DFT (r2SCAN) run on LaRh2IrB in No. 123 finished: mean ε2 over 800–2500 nm (interband only, no Drude term) = 15
DFT (r2SCAN) run on Ag5Au6Sn in No. 71 finished: mean ε2 over 800–2500 nm (interband only, no Drude term) = 38
DFT (r2SCAN) run on Mn6NiPt in P4/mmm finished: mean ε2 over 800–2500 nm (interband only, no Drude term) = 24
DFT (r2SCAN) run on Nb2FeB2 in No. 65 finished: mean ε2 over 800–2500 nm (interband only, no Drude term) = 36
DFT (r2SCAN) run on RuAu2Zn5 in No. 139 finished: mean ε2 over 800–2500 nm (interband only, no Drude term) = 23
DFT (r2SCAN) run on Pd3Pt2Au4 in No. 12 finished: mean ε2 over 800–2500 nm (interband only, no Drude term) = 47
DFT (r2SCAN) run on MgIrPt2 in No. 65 finished: mean ε2 over 800–2500 nm (interband only, no Drude term) = 36
DFT (r2SCAN) run on BaGe5 in No. 74 finished: mean ε2 over 800–2500 nm (interband only, no Drude term) = 19
DFT (r2SCAN) run on Sc2RhSi2 in No. 127 finished: mean ε2 over 800–2500 nm (interband only, no Drude term) = 20
DFT (r2SCAN) run on NbPd9Ga2 in No. 123 finished: mean ε2 over 800–2500 nm (interband only, no Drude term) = 40
DFT (r2SCAN) run on ZrPd2Zn in No. 59 finished: mean ε2 over 800–2500 nm (interband only, no Drude term) = 27
DFT (r2SCAN) run on ScZnGa2 in P4/mmm finished: mean ε2 over 800–2500 nm (interband only, no Drude term) = 20
DFT (r2SCAN) run on CaCo2AsP in No. 107 finished: mean ε2 over 800–2500 nm (interband only, no Drude term) = 20
DFT (r2SCAN) run on LaPd2Au3 in No. 44 finished: mean ε2 over 800–2500 nm (interband only, no Drude term) = 28
DFT (r2SCAN) run on HfZr6In5 in No. 10 finished: mean ε2 over 800–2500 nm (interband only, no Drude term) = 43
DFT (r2SCAN) run on ordered LaGe0.5Si0.5 in No. 36 finished: mean ε2 over 800–2500 nm (interband only, no Drude term) = 21